First-principles data

tetragonal Hf5Te4(110) deposited on tetragonal InGaSb2(100) [zincblende (110)] | r²SCAN+rVV10 (remark: this method failed a lab check: work of separation) | W_sep 0.661 J/m2
t-ZrO2(001) deposited on cubic MnS(100) | r²SCAN+rVV10 | W_sep 1.50 J/m2 | shortest interfacial contact distance 2.04 Å | interfacial dipole shift 0.45 eV
rhombohedral RbLaO2(0001) deposited on scheelite-type CaWO4(112) | r²SCAN+rVV10 | W_sep 0.219 J/m2 | shortest interfacial contact distance 3.00 Å | interfacial dipole shift -1.68 eV
Cu3Au-type VIr3(100) deposited on cubic ScAs(100) | r²SCAN+rVV10 | W_sep 3.92 J/m2 | shortest interfacial contact distance 2.54 Å | V_CPD 0.82 eV